Simulation summary

Within r²SCAN+rVV10, orthorhombic Mg2CrBi (Pmma, No. 51) is found to have a net magnetic moment of 0.00 μB/formula unit. EuAuSb (P63/mmc) was studied in GGA-PBEsol, where its net magnetic moment equals 7.0 μB/formula unit. PbTi3O7 (C2) was studied in r²SCAN, where its net magnetic moment equals 0.00 μB/formula unit. rhombohedral Ni2Cu3 (R-3m, No. 166) was studied in r²SCAN (remark: the magnetic order is undecided), where its net magnetic moment equals 0.00 μB/formula unit. Li2PtF6 (P312) was studied in r²SCAN, where its net magnetic moment equals 0.00 μB/formula unit. rhombohedral Cs4Ge4O6SeS3 (R3m, No. 160) was studied in HSE, where its net magnetic moment equals 0.00 μB/formula unit. Within PBE+U, FeSb2O4 (P42/mbc) (remark: in its own antiferromagnetic order) is found to have a net magnetic moment of 0.00 μB/formula unit. orthorhombic Ti2GeO5 (Imma, No. 74) was studied in r²SCAN+U, where its net magnetic moment equals 0.00 μB/formula unit. Within r²SCAN, monoclinic CsCuH2 (C2/c, No. 15) is found to have a net magnetic moment of 0.00 μB/formula unit. PdPtMnTe6 (P312) was studied in HSEsol (remark: another spin order may be lower), where its net magnetic moment equals 3.53 μB/formula unit. monoclinic CsSbI6 (C2/c, No. 15) was studied in r²SCAN+rVV10, where its net magnetic moment equals 0.00 μB/formula unit. orthorhombic VAlF5 (Immm, No. 71) was studied in GGA-PBEsol, where its net magnetic moment equals 3.00 μB/formula unit.